Computed values

## Na<sub>2</sub>YTiS<sub>4</sub> (P2/m)
r2SCAN results
site-resolved magnetic moment (Ti): 0.82 μ_B

## K<sub>2</sub>NbF<sub>6</sub> (P4<sub>2</sub>/mnm)
r2SCAN results
site-resolved magnetic moment (Nb): 0.47 μ_B

## LaMnNiP<sub>2</sub> (I-4m2)
r2SCAN results
site-resolved magnetic moment (La): 0.13 μ_B
site-resolved magnetic moment (Mn): 3.33 μ_B
site-resolved magnetic moment (Ni): 0.14 μ_B
site-resolved magnetic moment (P): -0.04 μ_B

## AcHg<sub>2</sub>F<sub>8</sub> (I422)
r2SCAN results
site-resolved magnetic moment (Hg): 0.17 μ_B
site-resolved magnetic moment (F): 0.08 μ_B

## Tl<sub>4</sub>CeY<sub>3</sub>S<sub>8</sub> (R-3m)
r²SCAN+rVV10 results
site-resolved magnetic moment (Ce): 0.99 μ_B

## PuAm<sub>6</sub>O<sub>12</sub> (R-3)
r²SCAN+U results
site-resolved magnetic moment (Pu): -3.50 μ_B
site-resolved magnetic moment (Am): 5.15 μ_B

## PbMn<sub>2</sub>F<sub>8</sub> (I-42m)
r²SCAN+U results
site-resolved magnetic moment (Mn): 3.28 μ_B

## NaNpTaO<sub>6</sub> (P-31c)
r²SCAN+U results
site-resolved magnetic moment (Np): 1.05 μ_B
site-resolved magnetic moment (O): -0.05 μ_B

## Rh<sub>4</sub>Pt<sub>5</sub>Cu (P4/mmm)
r2SCAN results
site-resolved magnetic moment (Cu): 0.06 μ_B

## Na<sub>3</sub>Sc<sub>2</sub>RuO<sub>6</sub> (C2/m)
r2SCAN results
site-resolved magnetic moment (Ru): 0.66 μ_B

## MgNbNi<sub>4</sub> (F-43m)
r2SCAN results
site-resolved magnetic moment (Ni): 0.14 μ_B

## V<sub>14</sub>FeRu (P4/mmm)
r2SCAN results
site-resolved magnetic moment (Fe): 1.44 μ_B
site-resolved magnetic moment (Ru): 0.09 μ_B